DFT results

- cubic perovskite BaNbO<sub>3</sub> [#221], under an applied pressure of 15 GPa: DFT (PBEsol) minimum optical phonon frequency ω<sub>min</sub> at the Γ point (imaginary modes negative) 157.4 cm^-1, isotropically averaged linear thermal expansion coefficient (TEC) at room temperature 4.282 ppm/°C, Grüneisen γ(300 K) 1.264, heat capacity at room temperature under constant pressure 98.55 J/(mol K), absolute entropy at 298.15 K 100.20 J/(mol K)